{"formula": "WRh2Zn", "sg": "#123", "case": "(001) slab", "xc": "the study of adsorption in HSE06+D4 (starting from r2SCAN's structures)", "energy of adsorption of hydrogen from D4-corrected HSE06 [eV]": -0.63, "CO adsorption energy (HSE06+D4) [eV]": -1.83, "E_ads(H) − E_ads(CO) (HSE06+D4) [eV]": 1.21}
{"formula": "calcium tetrafluoroborate (Ca(BF4)2)", "sg": "#119", "xc": "r2SCAN+U, scaled to measurement", "Mn²⁺ emission energy (r2SCAN+U) [eV]": 2.74}
{"formula": "Ca3LaV4O12", "sg": "#6", "xc": "r2SCAN+U", "Ca-3d N(EF) per eV per Ca atom": 0.006, "La-5d N(EF) per eV per La atom": 0.011, "La-4f N(EF) per eV per La atom": 0.006, "V-3d N(EF) per eV per V atom": 0.31, "O-2p N(EF) per eV per O atom": 0.028}
{"formula": "cubic YMg(110)/trigonal SiO2(10-10) interface", "xc": "r2SCAN+rVV10 with HSE06 band edges", "remark": "this method failed a lab check: a barrier's change between two metals on one substrate", "Schottky barrier height for electrons [eV]": 2.50, "Schottky barrier height for holes [eV]": 5.37}
{"formula": "La2Au2Zn15", "sg": "R-3m", "xc": "r²SCAN", "unscreened free-electron (Drude) plasma energy [eV]": 3.71, "lowest principal unscreened plasma frequency [eV]": 3.59, "lowest plasmon energy [eV]": 12.25, "plasmonic figure of merit −ε′/ε″ at 633 nm": 0.30, "solar absorptivity of the opaque material [%]": 32, "T_vis of a 10 nm film [%]": 17}
{"formula": "Al2CrS4", "sg": "#2", "xc": "r²SCAN", "RMS atomic displacement (Al, a axis, 298 K) [Å]": 0.087, "rms displacement u_rms of Al along [010] at T = 298 K [Å]": 0.082, "√⟨u_c²⟩ of Al at 298 K [Å]": 0.099, "RMS atomic displacement (Cr, a axis, 298 K) [Å]": 0.175, "rms displacement u_rms of Cr along [010] at T = 298 K [Å]": 0.120, "√⟨u_c²⟩ of Cr at 298 K [Å]": 0.082}
{"formula": "Na5PuO4", "sg": "#12", "xc": "r²SCAN", "distance between the nearest plutonium and oxygen atoms [Å]": 2.16, "distance between the nearest sodium and oxygen atoms [Å]": 2.30}
{"formula": "NbNiAs2", "sg": "Pnma", "xc": "PBEsol+DMFT at 600 K with a fixed double counting, paramagnetic", "band gap of the paramagnetic state from DMFT [eV]": 0.0, "DMFT mass enhancement": 1.15, "coefficient of the T-linear electronic heat capacity per formula unit in DMFT [mJ/(mol K²)]": 4.0, "largest unscreened (instantaneous) local moment along one axis within DMFT [Bohr magnetons]": 1.72, "DMFT long-time local moment along one axis in the paramagnetic state, maximum over sites [Bohr magnetons]": 0.04}
{"formula": "BaPtSeO6", "sg": "P312", "xc": "r²SCAN", "average Ba Bader charge [e]": 1.72, "average Pt Bader charge [e]": 1.65, "average Se Bader charge [e]": 2.79, "average O Bader charge [e]": -1.03}
{"formula": "ScAlTe3", "sg": "#40", "xc": "r2SCAN and r2SCAN+rVV10", "remark": "signs depend on the cell's orientation", "electro-optic coefficient r33 [pm/V]": 2.58, "electro-optic coefficient r23 [pm/V]": -1.13, "electro-optic coefficient r51 [pm/V]": -0.87, "electro-optic coefficient r42 [pm/V]": -0.25, "electro-optic coefficient r13 [pm/V]": -0.04}
{"formula": "Ti3TaSn2", "sg": "#65", "xc": "r²SCAN", "hyperbolic window width [eV]": 0.00, "interband ε2 averaged over 800–2500 nm": 35}
{"formula": "FeRuRh2", "sg": "#139", "xc": "r²SCAN", "distance between the nearest iron and ruthenium atoms [Å]": 2.65, "smallest rhodium–rhodium separation d_min [Å]": 2.65}
{"formula": "zinc silicate phase IV", "xc": "r2SCANh", "calculated smallest direct gap [eV]": 4.35, "mass per unit volume [g/cm3]": 4.62, "energy relative to competing phases [meV/atom]": 47, "experiment": "Zn2SiO4 (willemite, R-3): band gap = 5.4 eV, density = 3.9 g/cm³"}
{"formula": "CaZnAsF", "sg": "#129", "xc": "r²SCAN", "√⟨u_c²⟩ of Ca at 298 K [Å]": 0.106, "rms vibrational amplitude of calcium in a direction perpendicular to c at 298 K [Å]": 0.098, "√⟨u_c²⟩ of Zn at 298 K [Å]": 0.118, "rms vibrational amplitude of zinc in a direction perpendicular to c at 298 K [Å]": 0.100, "√⟨u_c²⟩ of As at 298 K [Å]": 0.094, "rms vibrational amplitude of arsenic in a direction perpendicular to c at 298 K [Å]": 0.092}
{"formula": "C10H6F2N4", "sg": "#2", "xc": "r2SCAN+rVV10", "energy offset between the first and second valence bands [eV]": 0.00}
{"formula": "Ag2AuIn", "sg": "#123", "xc": "MACE-MPA-0 (machine-learned potential)", "wavenumber of the lowest-lying optical phonon at the Brillouin zone centre (negative if imaginary) [1/cm]": 61.67}
{"formula": "DyMoB4", "sg": "#55", "xc": "r²SCAN", "n(Dy 5d) per atom summed over filled states": 2.0, "occupied Dy 5d band centre relative to the VBM [eV]": -3.64, "n(Mo 4d) per atom summed over filled states": 5.0, "occupied Mo 4d band centre relative to the VBM [eV]": -3.08, "n(B 2p) per atom summed over filled states": 2.5, "occupied B 2p band centre relative to the VBM [eV]": -4.20}
{"formula": "SrGa2I8", "sg": "#12", "xc": "r2SCAN+rVV10", "cell volume per atom [Å^3/atom]": 45}
{"formula": "CuGaZrS3", "sg": "#63", "xc": "r2SCAN shifted to the HSE06 gap", "calculated offset of the absorption onset above the band gap [eV]": 0.27, "direct absorption onset at α = 10 μm⁻¹ [eV]": 2.43, "optical absorption coefficient for vertical transitions at a wavelength of 589 nm [per μm]": 6.4, "theoretical maximum power conversion efficiency of a 0.5 μm thick solar cell from direct absorption [%]": 26.9}
{"formula": "Ba2(Se2O5)(SeO3)", "sg": "#2", "xc": "HSE06", "calculated smallest direct gap [eV]": 4.79, "calculated band gap with SOC [eV]": 4.71}
{"formula": "Ba7Bi6InO21", "sg": "R-3", "xc": "r²SCAN", "spectral width of the transparent region above the lowest plasmon frequency [eV]": 0.80, "energy width of the hyperbolic regime [eV]": 0.00, "chroma √(a*² + b*²)": 17, "lightness index L*": 32, "a* (redness/greenness)": -5, "yellowness (b*)": -16}
{"formula": "AgSn3Se6", "sg": "#146", "xc": "r2SCAN+rVV10", "cell volume per atom [Å^3/atom]": 26}
{"formula": "3R-AgScO2", "case": "Cl incorporated on the O sublattice, Δμ from equilibrium with the host's decomposition products", "xc": "r2SCAN with HSE06 band edges", "remark": "further charges may be stable", "formation energy for EF in the middle of the band gap [eV]": 2.99}
{"formula": "Ti6RhAu", "sg": "#200", "xc": "r²SCAN", "spontaneous magnetization [T]": 0.091, "spin polarization ratio at the Fermi level [%]": -1}
{"formula": "Rh5Al6", "sg": "#71", "xc": "r²SCAN", "C11 [GPa]": 335, "C12 [GPa]": 114, "C13 [GPa]": 104, "C22 [GPa]": 357, "C23 [GPa]": 111, "C33 [GPa]": 316}
{"formula": "Si2Te2I", "sg": "#2", "case": "free-standing 2D crystal, number of layers: 1", "xc": "HSE06+D3", "cleavage energy [J/m^2]": 0.1}
{"formula": "Gd2InGe2", "sg": "P4/mbm", "xc": "r²SCAN", "C11 [GPa]": 95.1, "C12 [GPa]": 48.6, "C13 [GPa]": 53.6, "C33 [GPa]": 130, "C44 [GPa]": 57.1, "C66 [GPa]": 30.5}
{"formula": "Sr2InSbO6", "sg": "#12", "xc": "PBEsol", "remark": "without LO-TO splitting", "highest-frequency Γ mode without LO–TO splitting [1/cm]": 729}
{"formula": "Mg5Au6Ge", "sg": "#65", "xc": "r²SCAN", "Fermi-level density of states g(EF) in the presence of SOC [per eV per atom]": 0.30}
{"formula": "WPd4Pt4", "sg": "#139", "xc": "r²SCAN", "W-5d N(EF) per eV per W atom": 0.63, "Pd-4d N(EF) per eV per Pd atom": 0.90, "Pt-5d N(EF) per eV per Pt atom": 0.87}
{"formula": "half-Heusler NbIrGe", "case": "-3% axial strain in the [111] direction", "xc": "HSE06", "calculated band gap Eg [eV]": 1.2}
{"formula": "TiIrCuSn", "sg": "F-43m", "xc": "HSE06", "calculated band gap Eg [eV]": 0.8}